Within GGA-PBEsol, Au3CoNi2O6 (C2/m) (remark: not the ground state) is found to have an electronic DOS in a window of about ±0.4 eV centered on the Fermi energy of 0.466 states/eV per atom, a spin polarization near the Fermi level of 49.37 %, a largest normal-mode wavenumber at the simulation cell's Brillouin-zone center of 596.2 1/cm and a largest atomic spin magnetic moment of 0.776 Bohr magnetons.
BaGeWO6 (P312) was studied in HSE06 hybrid DFT, where its calculated band gap equals 3.78 eV.